Computed values

Within r2SCAN+rVV10, ZnH4P2O4 (No. 51) is found to have a field gradient Vzz (Zn) of -5.46 ×10²¹ V/m², a field gradient's asymmetry (Zn) of 0.18, a quadrupole coupling size (Zn) of 16.1 MHz and a highest NQR line (Zn) of 4.80 MHz.
Rb3PaNp2Te6 (C2/m) was studied in HSE06, where its theoretical gap of one spin equals 2.46 eV.
Within BLYP, Au2Sc (No. 139) is found to have a lattice constant a of 3.651 Å and a lattice constant c of 8.930 Å. When Au2Sc (I4/mmm) is measured, a = 3.508, c = 8.725 Å (MoSi2 type).
Within mBEEF, the (10-11) facet of hexagonal Ta2N (No. 162) (slab thickness = 13.4 Å) is found to have a density of states within about 0.2 eV of the Fermi level of 0.510 states/eV per atom.
CuPdRhGe (No. 216) was studied in r²SCAN, where its colour CIELAB (L*) equals 77, its colour CIELAB (a*) equals -2, its colour CIELAB (b*) equals 11 and its colour CIELAB (C*) equals 11.
Within r²SCAN, Bi2YO4Cl (No. 123) is found to have a mean phonon frequency (Y) of 179 cm-1, a mean phonon frequency (Bi) of 115 cm-1, a mean phonon frequency (O) of 396 cm-1 and a mean phonon frequency (Cl) of 116 cm-1.
Within r2SCAN+rVV10, PdSe2O5 (No. 15) is found to have an elastic constant (C46) of -2.7 GPa.
Within r2SCAN+rVV10 with HSE06 band edges, I4/mmm Sr4P2O(001) on Ibam Ba2ZnAs2(010) is found to have a valence offset (film less substrate) of -0.58 eV and a conduction offset (film less substrate) of 0.21 eV.
V2Nb2TiB6 (No. 65) was studied in r²SCAN, where its states at the Fermi level per eV per atom of its element (Ti 3d) equals 0.30, its states at the Fermi level per eV per atom of its element (Nb 4d) equals 0.29, its states at the Fermi level per eV per atom of its element (V 3d) equals 0.61 and its states at the Fermi level per eV per atom of its element (B 2p) equals 0.039.
Within r2SCAN+U shifted to the HSE06 gap, Cr2ScYO8 (No. 22) is found to have a theoretical onset above band gap of 0.42 eV, an onset of direct absorption at 10 per μm of 2.19 eV, a direct absorption at 589 nm of 0.00 per μm and an efficiency of an ideal solar cell 0.5 μm thick by direct absorption of 10.9 %.
SnNb2Ta (No. 40) was studied in r²SCAN, where its elastic constant (C11) equals 285 GPa, its elastic constant (C12) equals 120 GPa, its elastic constant (C13) equals 124 GPa, its elastic constant (C22) equals 233 GPa, its elastic constant (C23) equals 181 GPa and its elastic constant (C33) equals 233 GPa.
Na2GeTeO6 (No. 163) was studied in r²SCAN, where its formation energy equals -1.7 eV per atom.
W0.25Mo0.75Te2/MoSe2 bilayer was studied in r2SCAN+rVV10 with HSE06 band edges (remark: this method failed a lab check: barrier for holes), where its hole barrier from the lower sheet into the upper equals -0.568 eV.
Within r²SCAN, CuRhMg5 (No. 63) is found to have a states at the Fermi level per eV per atom of its element (Rh 4d) of 0.37 and a states at the Fermi level per eV per atom of its element (Cu 3d) of 0.042.
Within r²SCAN, Ru19Gd5P12 (No. 189) is found to have a shear modulus of 94.8 GPa, a Young's modulus of 249 GPa, a Poisson ratio of 0.31, a density of 9.54 g/cm³, a hydrostatic bulk modulus of 219 GPa and a universal anisotropy index of 0.27.
Sr2Sb3 (No. 14) was studied in r2SCAN+rVV10, where its hole mass (at 18° from the normal to the ab plane) equals 0.32 m_e, its hole mass (at 18° from a) equals 0.44 m_e and its hole mass (along b) equals 0.47 m_e.